BiCdS2Br in C2/m, S vacancy, site 4i at 0.36 0 0.95; HSE06 (remark: further charges may be stable); (2+/0) charge transition level above the VBM: 1.63 eV; (2+/0) charge transition level below the CBM: 0.95 eV
ZnCd₃Se₄ in No. 215, lithium incorporated on the zinc sublattice; r²SCAN+rVV10 with HSE06 band edges; (0/−) charge transition level above the VBM: 0.11 eV; (0/−) charge transition level below the CBM: 1.59 eV
1T-ZrS2 in P-3m1, Al on Zr's site; DD-RSH-CAM; (+/−) charge transition level above the VBM: 0.49 eV; (+/−) charge transition level below the CBM: 1.40 eV
PtTeSe₄ in No. 12, hydrogen interstitial; DD-RSH-CAM (remark: further charges may be stable); (+/−) charge transition level above the VBM: 0.10 eV; (+/−) charge transition level below the CBM: 0.22 eV
AgSrAsO₄ in No. 63, vacant oxygen site, site 8f at 0 0.25 0.56; DD-RSH-CAM (remark: further charges may be stable); (2+/0) charge transition level above the VBM: 1.19 eV; (2+/0) charge transition level below the CBM: 3.88 eV
Ba₄B₂ON₄ in No. 64, europium incorporated on the barium sublattice, site 8f at 0 0.19 0.31; HSE06 (remark: further charges may be stable); (+/0) charge transition level above the VBM: 1.77 eV; (+/0) charge transition level below the CBM: 2.23 eV; (0/−) charge transition level above the VBM: 3.87 eV; (0/−) charge transition level below the CBM: 0.14 eV
InAsSe₃ in No. 12, selenium on the indium site; HSE06 (remark: further charges may be stable); (+/−) charge transition level above the VBM: 0.33 eV; (+/−) charge transition level below the CBM: 0.55 eV
hafnium dioxide (HfO₂) in No. 29, magnesium incorporated on the hafnium sublattice adjacent to tantalum incorporated on the hafnium sublattice; HSE06 (remark: some electrons of Mg_Hf–Ta_Hf(-5) may be the host's own; Mg_Hf–Ta_Hf(-5) may not be converged); (2−/5−) charge transition level above the VBM: 5.55 eV; (2−/5−) charge transition level below the CBM: 0.54 eV
2H-MoS2 in P63/mmc, Au on Mo's site; HSE06; (+/0) charge transition level above the VBM: 0.00 eV; (+/0) charge transition level below the CBM: 1.45 eV; (0/−) charge transition level above the VBM: 0.71 eV; (0/−) charge transition level below the CBM: 0.74 eV; (−/2−) charge transition level above the VBM: 1.35 eV; (−/2−) charge transition level below the CBM: 0.10 eV
half-Heusler HfNiSn in F-43m, Ga on Sn's site; HSE06; (0/−) charge transition level above the VBM: 0.03 eV; (0/−) charge transition level below the CBM: 0.43 eV
witherite (barium carbonate), fluorine incorporated on the oxygen sublattice, site 8d at 0.08 0.04 0.82; r²SCAN with HSE06 band edges; (+/0) charge transition level above the VBM: 3.37 eV; (+/0) charge transition level below the CBM: 2.90 eV; (0/−) charge transition level above the VBM: 3.69 eV; (0/−) charge transition level below the CBM: 2.58 eV
Bi₁₄O₃₆Se₅ in No. 5, fluorine incorporated on the oxygen sublattice, site 4c at 0.23 0.22 0.31; HSE06; (+/−) charge transition level above the VBM: 1.93 eV; (+/−) charge transition level below the CBM: 1.93 eV
antiferrodistortive strontium titanium oxide, magnesium incorporated on the titanium sublattice adjacent to niobium incorporated on the titanium sublattice; r²SCAN (remark: sensitive to the host's soft mode; the perfect host can distort, which the reference lacks; the host may rearrange around Mg_Ti–Nb_Ti(+1)); (+/−) charge transition level above the VBM: -0.15 eV
O1-NiO2 in P-3m1, Cl on O's site; HSE06; (+/0) charge transition level above the VBM: 1.15 eV; (+/0) charge transition level below the CBM: 1.33 eV; (0/−) charge transition level above the VBM: 2.12 eV; (0/−) charge transition level below the CBM: 0.37 eV
BiAsO4 in P21/c, O vacancy, site 4e at 0.36 0.6 0.03; DD-RSH-CAM; (2+/0) charge transition level above the VBM: 3.15 eV; (2+/0) charge transition level below the CBM: 2.67 eV; (0/2−) charge transition level above the VBM: 4.35 eV; (0/2−) charge transition level below the CBM: 1.47 eV
AlCuTeSe in No. 9, vacant tellurium site; HSE06 (remark: further charges may be stable); (2+/0) charge transition level above the VBM: 0.43 eV; (2+/0) charge transition level below the CBM: 1.73 eV